compound  symmetry  system  functional  remark  result
orthorhombic Fe5Ir  Cmmm  -  DFT (r2SCAN)  -  G 82 GPa
crystalline Ti3W/amorphous Al2O3 interface, with 4.5 interfacial O atoms per nm²  -  -  DFT (r2SCAN)  a learned potential made the glass; this method failed its lab check  effective work function 3.768 eV
rhombohedral CaHfSb2  R-3m  -  r²SCAN+rVV10  -  wavelength at the reflectance minimum 520 nm; reflectivity at the dip wavelength 31 %
Sr2RhPtIn4  Amm2  -  DFT (r2SCAN)  -  G 28.8 GPa; tensile modulus 74.1 GPa; Poisson's coefficient ν 0.29; calculated density 7.94 g/cm³; K 54.3 GPa; universal anisotropy index A^U 0.94
rhombohedral Rb4YbI6  R-3c  -  r²SCAN+rVV10 and r²SCAN  -  Fröhlich coupling constant α for electrons 2.69; binding energy of the electron polaron 35 meV; electron polaron effective mass 0.55 m_e; average LO phonon energy 13 meV
orthorhombic Ba2YInTe5  Cmc2_1  holes  r²SCAN with spin–orbit coupling  The undoped crystal's own electrons and holes change the coefficient by 10 μV/K or more up to 10¹⁸ per cm³ at 900 K, and the second set's often at heavier doping and lower temperature too. Those values hang on the gap, and on giving electrons and holes the same relaxation time. r2SCAN usually makes a gap too narrow. HSE06 gives these bands a gap of 1.14 eV  Seebeck coefficient (1e+18 cm⁻³ doping, 600 K) 562 μV K⁻¹; Seebeck coefficient (1e+19 cm⁻³ doping, 600 K) 366 μV K⁻¹; Seebeck coefficient (1e+20 cm⁻³ doping, 600 K) 187 μV K⁻¹; Seebeck coefficient (1e+21 cm⁻³ doping, 600 K) 50 μV K⁻¹
CsMgAsCl6  P312  -  r²SCAN+rVV10  -  effective hole mass parallel to the ab plane 18 m_e; m_h* (∥ c) 22 m_e
Ca4MgS5  Immm  holes  HSE06 with spin–orbit coupling  -  Seebeck coefficient (1e+18 cm⁻³ doping, 600 K) 634 μV K⁻¹; Seebeck coefficient (1e+19 cm⁻³ doping, 600 K) 436 μV K⁻¹; Seebeck coefficient (1e+20 cm⁻³ doping, 600 K) 248 μV K⁻¹; Seebeck coefficient (1e+21 cm⁻³ doping, 600 K) 97 μV K⁻¹
cubic Ni2GaO4  Fd-3m  -  DFT (r2SCAN)  -  compression modulus 214 GPa
Sr3Al2Ge4  C2/m  -  DFT (PBEsol)  -  V/N 23.9 A^3/atom
monoclinic MnFe6In3GaTiO18(1 0 0)  Pc  -  r²SCAN+U  -  surface energy per unit area 1.17 J/m2
orthorhombic FrNaHgSe2  Cmme  -  r²SCAN+rVV10  -  avg. Bader charge (Fr) 0.81 e; avg. Bader charge (Na) 0.83 e; avg. Bader charge (Hg) 0.22 e; avg. Bader charge (Se) -0.93 e
BaMgZnSn2  I-4m2  -  DFT (r2SCAN)  -  barium 5p occupation number per atom 6.0; centroid of the occupied Ba 5p PDOS (E_F = 0) -14.29 eV; zinc 3d occupation number per atom 10; centroid of the occupied Zn 3d PDOS (E_F = 0) -7.72 eV; tin 5s occupation number per atom 1.6; centroid of the occupied Sn 5s PDOS (E_F = 0) -7.75 eV
Pd3GaAs  Pmc21  -  hybrid DFT (HSE06)  -  calculated energy band gap 0.00 eV
Ni15PtZn4  P4/mmm  -  DFT (r2SCAN)  -  magnetization 0.42 T; P(E_F) -53 %
rhombohedral Sr3Lu4O9  R3  -  DFT (r2SCAN)  -  effective hole mass parallel to the ab plane 6.4 m_e; m_h* (∥ c) 1.4 m_e
vergasovaite (Cu3MoO5(SO4))  -  -  hybrid DFT (HSE06)  -  magnitude of the largest Cu magnetic moment within atomic spheres 0.77 μB; magnitude of the largest O magnetic moment within atomic spheres 0.16 μB
ternary skutterudite Rh2Ge3S3  R-3  -  derived from AMSET without the carriers' screening of phonons (r²SCAN's bands fitted to HSE06's, with spin-orbit coupling), and from the phonons' Boltzmann equation (r²SCAN)  -  peak p-type ZT at 600 K with the lattice thermal conductivity scaled from 300 K 0.097
SmAuAs2  Cmce  -  DFT (r2SCAN)  -  bare intraband plasma frequency ħω_p 3.47 eV; lowest bare plasma energy over all polarisations 1.14 eV; lowest bulk plasmon energy 14.89 eV; solar absorptance α_s (opaque) 48 %; T_vis of a 10 nm film 21 %; width of the hyperbolic region 0.53 eV
NbRh2Au  P4/mmm  -  DFT (r2SCAN)  -  interband ε_2 averaged over 800–2500 nm 37
tetragonal CaWSe4  I4_1/a  -  optB88-vdW  -  E_form -0.79 eV atom⁻¹
Ba6RhPdIn  P312  -  DFT (r2SCAN)  -  R(450 nm) 36 %; R(550 nm) 42 %; R(633 nm) 49 %; R(650 nm) 50 %
triclinic Ag2HgPbS2TeSe  P1  -  DFT (PBEsol)  -  E_form -0.10 eV atom⁻¹
Sc4ZrIr5  P4/mmm  -  DFT (r2SCAN)  -  real part of the relative permittivity at 633 nm -6.1; Im(ε) at 633 nm 14